calcium metavanadate [C2/m, No. 12], +0.5% uniaxial strain along [001]
functional: DFT (r2SCAN)
lowest optical phonon at the zone centre (negative if imaginary): 112.5 cm⁻¹
mean electronic relative permittivity: 3.740
long-wavelength refractive index (mean over directions): 1.934

PTeS2 [P1]
functional: rVV10
lowest optical phonon at the zone centre (negative if imaginary): 41.18 cm⁻¹

Cl1 Lu1 O4 Sb2 [P4/mmm, No. 123], +2.4% biaxial strain in the (100) plane
functional: DFT (PBEsol)
lowest optical phonon at the zone centre (negative if imaginary): 63.30 cm⁻¹
mean electronic relative permittivity: 6.122
long-wavelength refractive index (mean over directions): 2.474

Cs2Li4Br5Cl [I-42m], at 1 GPa
functional: DFT (r2SCAN)
lowest optical phonon at the zone centre (negative if imaginary): 53.14 cm⁻¹